Simulation summary

* sulvanite Cu3NbTe4 (P-43m, no. 215): r2SCAN+rVV10 enthalpy of formation -0.33 eV per atom
* FeAl2Se3S (P1, no. 1), T = 300 K: r²SCAN lattice thermal conductivity along the a axis within a single 100 nm grain 3.2 W/mK, intragrain lattice thermal conductivity along b for a grain size of 100 nm 3.4 W/mK, intragranular κ_lat along the c axis (grain size 100 nm) 3.9 W/mK
* MgZr3N (Pmmm), -1.2% biaxial strain in the (100) plane: optB88-vdW DOS within ~0.2 eV of EF 0.557 states/eV per atom
* In2AlGaP3As (Cm, no. 8): PBEsol ω_max(Γ) of the simulation cell 396.9 cm⁻¹, E_mix (ref. In2Ga2P3As and In2Al2P3As, both Cmm2) 1.031 meV atom⁻¹